Calculated properties

Ac₃GeSe₂ in Immm; r2SCAN meta-GGA; mass per unit volume 7.64 g/cm3; formation energy ΔE_cp relative to the most competing phases -15 meV/atom; cohesive energy E_c 5.10 eV/atom; DOS at E_F 0.31 per eV per atom
Ti2GeO6 in Pbcn; r2SCAN meta-GGA; mass per unit volume 4.95 g/cm3; formation energy ΔE_cp relative to the most competing phases 22 meV/atom; cohesive energy E_c 6.17 eV/atom
amorphous Hf₀.₈₂La₀.₀₉Sc₀.₀₉O₁.₉₁; r2SCAN+rVV10 (remark: a learned potential made the glass); mass density ρ_m 8.919 g/cm3; Young's modulus 142.216 GPa; avg. CN of cations 6.554; bond length (mean) 2.149 Å; ΔE_form -3.759 eV/atom
amorphous As₂₁Ge₃₈Se₄₁; r2SCAN+rVV10 (remark: a learned potential made the glass); mass density ρ_m 4.732 g/cm3; Young's modulus 32.166 GPa; mean number of nearest neighbours 2.950; bond length (mean) 2.451 Å; ΔE_form -0.082 eV/atom
Rh-Ag compound Rh₂Ag in P3̄m1; r2SCAN meta-GGA; mass per unit volume 11.72 g/cm3; formation energy ΔE_cp relative to the most competing phases 160 meV/atom; cohesive energy E_c 4.42 eV/atom; DOS at E_F 1.01 per eV per atom
nickel manganese antimonide (Ni₂MnSb) in P4₂/mmc; GGA-PBEsol; mass per unit volume 8.836 g/cm3; avg. NN distance r_NN 2.552 Å; cell parameter a 6.103 Å; cell parameter along the c axis 5.935 Å
ThCr2Si2-type SrPd₂Sb₂; r2SCAN meta-GGA; mass per unit volume 7.59 g/cm3; formation energy ΔE_cp relative to the most competing phases 12 meV/atom; cohesive energy E_c 3.83 eV/atom; DOS at E_F 0.36 per eV per atom
amorphous Hf₀.₆₁La₀.₂₉Al₀.₁O₁.₈₀₅; r2SCAN+rVV10 (remark: a learned potential made the glass); mass density ρ_m 7.876 g/cm3; Young's modulus 119.454 GPa; avg. CN of cations 6.372; bond length (mean) 2.211 Å; ΔE_form -3.705 eV/atom
HgCd2S3 in Imm2; r2SCAN meta-GGA; mass per unit volume 5.65 g/cm3; formation energy ΔE_cp relative to the most competing phases 15 meV/atom; cohesive energy E_c 2.50 eV/atom
BaSn3S4 in P21/c; r2SCAN+rVV10; mass per unit volume 4.89 g/cm3; formation energy ΔE_cp relative to the most competing phases 27 meV/atom; cohesive energy E_c 4.12 eV/atom
Ti3Hg4B4 in P-3m1; r2SCAN meta-GGA; mass per unit volume 10.59 g/cm3; cohesive energy E_c 4.28 eV/atom; DOS at E_F 0.436 per eV per atom
HgCdSeS in R3m; r2SCAN meta-GGA; mass per unit volume 6.43 g/cm3; formation energy ΔE_cp relative to the most competing phases 46 meV/atom; cohesive energy E_c 2.24 eV/atom
Mg-Ta-Ti-Os compound Mg₃Ta₂TiOs₆ in Cmmm; r2SCAN meta-GGA; mass per unit volume 14.75 g/cm3; avg. NN distance r_NN 2.683 Å; cell parameter a 4.432 Å; b-axis lattice constant 13.29 Å; cell parameter along the c axis 6.212 Å; Ta–neighbour distance averaged over the 8 closest atoms 2.683 Å
WNi6In in P4/mmm; r2SCAN meta-GGA; mass per unit volume 11.17 g/cm3; avg. NN distance r_NN 2.519 Å; cell parameter a 3.642 Å; cell parameter along the c axis 7.297 Å; avg. NN distance at the W site (12 neighbors) 2.525 Å
MgSnGeO₅ in C2/c; r2SCAN meta-GGA; mass per unit volume 5.16 g/cm3
amorphous Sb28As14Ge5Se53; r2SCAN+rVV10 (remark: a learned potential made the glass); mass density ρ_m 5.020 g/cm3; Young's modulus 18.544 GPa; mean number of nearest neighbours 2.560; bond length (mean) 2.571 Å; ΔE_form -0.129 eV/atom
niobium vanadium telluride (NbV₃Te₈) in P6̄m2; r2SCAN+rVV10; mass per unit volume 6.67 g/cm3; formation energy ΔE_cp relative to the most competing phases 107 meV/atom; cohesive energy E_c 3.91 eV/atom; DOS at E_F 0.32 per eV per atom
Mn-Fe-Pt-Ni compound MnFePtNi₅ in Amm2; r2SCAN meta-GGA; mass per unit volume 10.59 g/cm3; avg. NN distance r_NN 2.489 Å; cell parameter a 3.590 Å; b-axis lattice constant 7.227 Å; cell parameter along the c axis 7.240 Å; avg. NN distance at the Pt site (12 neighbors) 2.581 Å
amorphous Si₀.₆₇Sr₀.₂₄Al₀.₀₉O₁.₇₁₅; a learned potential; ρ_mass 2.867 g/cm3; number of atoms per unit volume 67.242 atoms/nm³; cation coordination number (average) 4.695
silver bismuth fluoride (Ag₅BiF₈) in I4̄; r2SCAN meta-GGA; mass per unit volume 7.62 g/cm3
titanium nickel boride (Ti₂NiB₂) in Cmmm; r2SCAN meta-GGA; mass per unit volume 5.59 g/cm3; formation energy ΔE_cp relative to the most competing phases 25 meV/atom; cohesive energy E_c 6.09 eV/atom; DOS at E_F 0.55 per eV per atom
InSbF₆ in R3̄; r2SCAN+rVV10; mass per unit volume 4.79 g/cm3; formation energy ΔE_cp relative to the most competing phases 101 meV/atom; cohesive energy E_c 3.92 eV/atom
LiAg₃Si₂O₆ in P2₁; r2SCAN+rVV10; mass per unit volume 5.32 g/cm3; formation energy ΔE_cp relative to the most competing phases 69 meV/atom; cohesive energy E_c 4.98 eV/atom
hafnium chloride (HfCl) in P4/nmm; r2SCAN+D4; mass per unit volume 8.44 g/cm3; formation energy ΔE_cp relative to the most competing phases 369 meV/atom; DOS at E_F 0.58 per eV per atom